Simulation summary

Formula & Space group & Theory & Result \\
\hline
CuBaP & P6$_{3}$/mmc, no. 194 & hybrid DFT (HSE06) & cell volume V (6 atoms) 141.3 Å³ \\
fluorite-type NiSi$_{2}$ & - & SevenNet-l3i5 (machine-learned potential) & cell volume 160.6 Å³; number of atoms in the cell 12 \\
Li5BiO5 & C2/m & hybrid DFT (HSE06) & cell volume V (22 atoms) 229.8 Å³ \\
Al$_{2}$In$_{2}$Mg$_{7}$ & C2/m, no. 12 & DFT (r2SCAN) & unit cell volume (22 atoms) 485.5 Å³ \\
Bi$_{3}$GaSeTe$_{5}$ & Pm, no. 6 & rVV10 & unit cell volume 336.5 Å³; number of atoms in the cell 10 \\
Ge$_{4}$SSe$_{3}$ & Pm, no. 6 & r2SCAN+rVV10 & volume of the conventional unit cell (8 atoms) 184.4 Å³ \\
Sn$_{2}$ZrSr$_{2}$BaO$_{9}$ & P3m1, no. 156 & DFT (PBEsol) & unit cell volume 207.0 Å³; number of atoms in the cell 15 \\
GaPr$_{3}$Si$_{3}$ & Imm2, no. 44 & DFT (r2SCAN) & cell volume V (Z = 2) 328.9 Å³ \\